{"formula": "Sn2PtS4Se2", "sg": "P3m1", "xc": "rVV10", "mean atomic volume [Å3/atom]": 23.0}
{"formula": "h-BN monolayer on a Zr (10-10) electrode", "xc": "r2SCAN+rVV10", "work of adhesion W_adh for rigid separation [J m-2]": 1.077, "monolayer–substrate separation [Å]": 2.431, "contact work function [eV]": 3.724, "vacuum level shift on adding the 2D layer [eV]": -0.763}
{"formula": "beta-Sr2SiO4", "sg": "P21/c", "xc": "DFT-r2SCAN", "Froehlich coupling parameter of the electron polaron": 2.74, "electron-polaron binding energy E_b [meV]": 146, "polaron-renormalized electron effective mass [mₑ]": 0.78, "average LO phonon energy [meV]": 51}
{"formula": "monoclinic Cu2SiS3", "sg": "Cc", "xc": "DFT-r2SCAN", "phonon free energy F_ph(50 K) [meV atom⁻¹]": 44, "phonon free energy F_ph(100 K) [meV atom⁻¹]": 41, "phonon free energy F_ph(200 K) [meV atom⁻¹]": 26, "phonon free energy F_ph(298 K) [meV atom⁻¹]": 2, "phonon free energy F_ph(600 K) [meV atom⁻¹]": -113, "phonon free energy F_ph(1000 K) [meV atom⁻¹]": -324}
{"formula": "Ti2MoCo", "sg": "Fm-3m", "xc": "DFT-r2SCAN", "wavelength of the reflectance dip [nm]": 650, "reflectance R(λ_dip) [%]": 56}
{"formula": "SrY2S4", "sg": "Cmcm", "xc": "r2SCAN+rVV10", "EFG tensor eigenvalue V_zz for Sr [×10²¹ V/m²]": 5.64, "(V_xx − V_yy)/V_zz at the Sr site": 0.29, "Sr NQCC (absolute value) [MHz]": 41.6, "highest nuclear quadrupole resonance frequency of strontium [MHz]": 6.88, "EFG tensor eigenvalue V_zz for Y [×10²¹ V/m²]": -4.47, "(V_xx − V_yy)/V_zz at the Y site": 0.35}
{"formula": "Hf4SnC2S", "sg": "P-6m2", "xc": "DFT-r2SCAN", "width of the hyperbolic region [eV]": 0.00, "avg. Im ε_inter for λ from 800 to 2500 nm": 28}
{"formula": "Zr3Al2", "sg": "P4/mbm", "xc": "DFT-r2SCAN", "CIELAB lightness L*": 71, "a*": 0.00, "b*": -1, "C* (CIELAB color)": 1}
{"formula": "TeO2 (tellurium dioxide)", "sg": "C2/c", "expt.": "TeO2 (paratellurite, P41212): refractive index = 2.41 (single crystal)", "xc": "HSE06+BSE", "binding energy E_bind of the lowest momentum-direct exciton [eV]": 0.835, "energy of the first bright exciton [eV]": 4.157, "refractive index n at 589 nm with electron-hole interaction": 2.235}
{"formula": "LiAuAl2S4", "sg": "I-4", "xc": "DFT-PBEsol", "lowest q = 0 optical phonon frequency ν_opt (minus sign if imaginary) [cm⁻¹]": 30.18, "mean clamped-ion dielectric constant": 5.995, "orientationally averaged refractive index in the long-wavelength limit": 2.449, "extraordinary minus ordinary refractive index": -0.079}
{"formula": "Cs4ThMo4O16", "sg": "P2/c", "xc": "DFT-r2SCAN", "shortest Mo–O bond length [Å]": 1.72, "shortest Th–O bond length [Å]": 2.35, "shortest Cs–O bond length [Å]": 2.97}
{"formula": "BaSrIrCu", "sg": "R3m", "xc": "r2SCAN+rVV10", "Ba 5d projected DOS at the Fermi level (states/eV per Ba atom)": 0.27, "Sr 4d projected DOS at the Fermi level (states/eV per Sr atom)": 0.22, "Ir 5d projected DOS at the Fermi level (states/eV per Ir atom)": 0.46, "Cu 3d projected DOS at the Fermi level (states/eV per Cu atom)": 0.24}
{"formula": "Bi6SiTe10", "sg": "R-3m", "case": "Te vacancy, site 6c at 0 0 0.18", "xc": "r2SCAN+rVV10 with HSE06 band edges", "remark": "further charges may be stable; By its imaginary polar vibration the perfect crystal would distort at 0 K, and these numbers are for the undistorted form", "PL band width W(300 K) for electron capture by the +1 state [eV]": 0.27}
{"formula": "beta-lead(II) oxide", "sg": "Pbcm", "case": "electrons", "xc": "r2SCAN+SOC", "S at carrier concentration 1e+18 cm⁻³ and T = 900 K [μV/K]": -635, "S at carrier concentration 1e+19 cm⁻³ and T = 900 K [μV/K]": -437, "S at carrier concentration 1e+20 cm⁻³ and T = 900 K [μV/K]": -244, "S at carrier concentration 1e+21 cm⁻³ and T = 900 K [μV/K]": -86}
{"formula": "ZrPt2S4Se2", "sg": "Cm", "xc": "DFT (LDA)", "remark": "doubtful: the cells may differ in a second way, such as a distortion that only some of them made, so their differences needn't come from the stated change", "directional harmonic mean hole mass ⟨1/m_h*⟩⁻¹ [mₑ]": 1.863}
{"formula": "CsKAu4P2", "sg": "I-4m2", "xc": "r2SCAN+rVV10", "mean atomic volume [Å3/atom]": 31.1}
{"formula": "Ba2PdAuP2", "sg": "P-6m2", "case": "4 GPa", "xc": "DFT-HSE06", "mean atomic volume [Å3/atom]": 23.7}
{"formula": "BaPd5", "sg": "P6/mmm", "xc": "the RPA on formation and cohesion (on r2SCAN's orbitals)", "RPA atomization energy per atom [eV per atom]": 3.62, "compound formation energy from RPA total energies [eV per atom]": -0.342}
{"formula": "Mg2Sc2MoWO8", "sg": "C2/m", "case": "-0.75% uniaxial strain along [010]", "xc": "DFT-HSE06", "remark": "not the ground state", "calculated VBM–CBM gap [eV]": 1.85}
{"formula": "GaAl3P2Bi2", "sg": "R3m", "xc": "DFT-PBEsol", "bulk modulus B [GPa]": 55}
{"formula": "non-crystalline IZO (Zn:In = 59:41)", "xc": "r2SCAN+rVV10", "remark": "a learned potential made the glass", "specific heat capacity in the harmonic approximation at 100 K [J/(g K)]": 0.200, "specific heat capacity in the harmonic approximation at 150 K [J/(g K)]": 0.284, "specific heat capacity in the harmonic approximation at 200 K [J/(g K)]": 0.347, "specific heat capacity in the harmonic approximation at 250 K [J/(g K)]": 0.391, "specific heat capacity in the harmonic approximation at 300 K [J/(g K)]": 0.423, "specific heat capacity in the harmonic approximation at 400 K [J/(g K)]": 0.461}
{"formula": "Al5N2PAs2", "sg": "R3m", "case": "8 GPa", "xc": "DFT-r2SCAN", "lowest q = 0 optical phonon frequency ν_opt (minus sign if imaginary) [cm⁻¹]": 52.62}
{"formula": "C12H8CdN8S2", "sg": "P-1", "case": "neutral S vacancy, S-rich", "xc": "r2SCAN+rVV10", "formation energy [eV]": 1.22}
{"formula": "Ba2IrO4", "sg": "I4/mmm", "case": "under biaxial strain of -0.8% in the (100) plane", "xc": "rVV10", "mean density of states in a window of roughly ±0.2 eV centred on E_F [states/eV per atom]": 0.526}